TiZrSr$_{2}$O$_{6}$ (Amm2) by rigid-ion Morse (force field) (remark: doubtful) => cell volume V 266.3 Å³, number of formula units Z 2
MgLi$_{2}$Cl$_{4}$ (Cmmm) by r2SCAN => cell volume V 273.3 Å³, number of formula units Z 2
chalcopyrite copper indium diselenide (I$\bar{4}$2d) by SG4 => cell volume V 384.9 Å³, number of formula units Z 4, volume per atom 24.06 Å³
AlCuAuHf (F$\bar{4}$3m) by r2SCAN => cell volume V (Z = 4) 261.2 Å³, volume per atom 16.32 Å³
RhAl (rhodium aluminide) (P4/mmm) by PET-OMAD-S (machine-learned potential) => cell volume V 26.19 Å³, number of formula units Z 1
Ni$_{4}$Zr$_{2}$HfSb$_{4}$ (P$\bar{4}$2m) by r2SCAN => cell volume V 221.0 Å³, number of formula units Z 1, volume per atom 20.09 Å³
Co$_{2}$ReTi$_{3}$ (P4/mmm) by HSE06 => cell volume V 81.49 Å³, number of formula units Z 1
SrLaScO4 (I4mm) by MACE-MPA-0 (machine-learned potential) => cell volume V 207.6 Å³, number of formula units Z 2